First-principles data

Formula	Symmetry	Theory	Remark	Result
Sc3BO6	Cmc21	r²SCAN	-	cell volume V 403.2 Å³; number of formula units Z 4; volume per atom 10.08 Å³
Cd4Te3Se	Pmm2	r2SCANh	-	cell volume V (8 atoms) 267.0 Å³; volume per atom 33.37 Å³
tetragonal CeC2	I4/mmm	PBEsol	-	cell volume V (6 atoms) 85.86 Å³; volume per atom 14.31 Å³
MnFe2Ni4Ga	Amm2	PET-OMat-S (machine-learned potential)	-	cell volume V 182.2 Å³; number of formula units Z 2
Ba3SrNb2O9	P-3m1	MACE-MPA-0+D3(BJ) (machine-learned potential)	-	cell volume V (15 atoms) 239.7 Å³; volume per atom 15.98 Å³
As1 Te3 Y4	Cmmm, #65	PBEsol	-	cell volume V (Z = 2) 434.2 Å³; volume per atom 27.14 Å³
Cs1 Mo3 S3	P6_3/m, #176	r2SCAN+rVV10	-	cell volume V (14 atoms) 327.3 Å³
Hf2ZrS6	P-31m	r2SCAN+D3(BJ)	-	cell volume V (9 atoms) 201.2 Å³
B6 In1 Ni2 Pr4	R-3m, #166	r²SCAN	-	cell volume V (hexagonal axes, Z = 3) 610.4 Å³; volume per atom 15.65 Å³
F6 Li1 Rb1 Si1	P312, #149	BLYP	-	cell volume V 141.2 Å³; number of formula units Z 1
C11H20P2O3	P1, #1	rVV10	-	cell volume V (Z = 1) 342.2 Å³
In4 O5 W1	I4, #79	r²SCAN	-	cell volume V 332.4 Å³; number of formula units Z 2
Cd1 Ni1 Sn2 U2	P-6m2, #187	PET-OMat-S (machine-learned potential)	-	cell volume V (6 atoms) 129.7 Å³; volume per atom 21.62 Å³
AgZnVO4	I-4	r²SCAN	-	cell volume V (Z = 2) 213.3 Å³
Al1 Ca1 Hf1 La1 O6	P2_1, #4	r²SCAN	-	cell volume V 238.2 Å³; number of atoms in the cell 20
Ag1 Au1	P4/mmm, #123	r²SCAN	-	cell volume V (2 atoms) 34.74 Å³; volume per atom 17.37 Å³
Li4 Ta1 W5	Cmmm, #65	LDA	-	cell volume V 303.0 Å³; number of atoms in the cell 20
inverse Heusler Fe2CoSi	F-43m, #216	optB86b-vdW	-	cell volume V 172.8 Å³; number of formula units Z 4
La1 P1 Rh1 Ru1 Si1	C2, #5	PBEsol	-	cell volume V 168.3 Å³; number of atoms in the cell 10
Br1 I2 La1	P2_1/m, #11	PET-OMat-S (machine-learned potential)	-	cell volume V 302.1 Å³; number of formula units Z 2; volume per atom 37.76 Å³
Eu1 Ge1 Li2 S4	I-42m, #121	rVV10	-	cell volume V 330.6 Å³; number of atoms in the cell 16
Zn3V2O8	R-3m	HSE06	-	cell volume V (hexagonal axes, 39 atoms) 434.5 Å³; volume per atom 11.14 Å³
Ag2 Ba1 Mg2 Sr1	Fmm2, #42	PBEsol	-	cell volume V 692.6 Å³; number of formula units Z 4; volume per atom 28.86 Å³
trirutile MgBi2O6	-	r²SCAN	-	cell volume V (18 atoms) 228.9 Å³
zircon-type LuPO4	-	PBEsol	-	cell volume V 274.8 Å³; number of formula units Z 4
Mg2NiAu3	R-3m	PBEsol	-	cell volume V (hexagonal axes, 18 atoms) 309.7 Å³; volume per atom 17.21 Å³
LiRhPdZn	F-43m	HSE06	-	cell volume V (Z = 4) 211.3 Å³; volume per atom 13.21 Å³
Ga1 Sb1 Te1 Zn1	R3m, #160	r²SCAN	-	cell volume V (hexagonal axes, 12 atoms) 345.2 Å³; volume per atom 28.77 Å³
Li1 S2 Y1	R-3m, #166	WC	-	cell volume V (hexagonal axes, 12 atoms) 236.0 Å³; volume per atom 19.67 Å³
Co2Pd2GeSi	P4mm	r²SCAN	doubtful	cell volume V 83.90 Å³; number of formula units Z 1; volume per atom 13.98 Å³
ZnTeO4	Pnc2	r²SCAN	-	cell volume V 132.5 Å³; number of atoms in the cell 12
Al3 Cu4	R3m, #160	PET-OMat-S (machine-learned potential)	-	cell volume V (hexagonal axes) 283.2 Å³; number of atoms in the cell 21; volume per atom 13.48 Å³